Simulation summary

Compound  Symmetry  Method  Direct optical absorption coefficient α at λ = 589 nm [per μm]  Ideal PCE at 0.5 μm absorber thickness (direct transitions only) [%]
Fr2LiAmBr6  Fm-3m  r2SCAN+rVV10 shifted to the HSE06 gap  0.00  8.0
LiGdNiPb  F-43m  r2SCAN shifted to the HSE06 gap  55  7.3
K4YNp3O12  Im-3m  r2SCAN shifted to the HSE06 gap  0.00  5.5
Mg3ZnPo4  P-43m  r2SCAN shifted to the HSE06 gap with spin–orbit coupling  8.4  22.4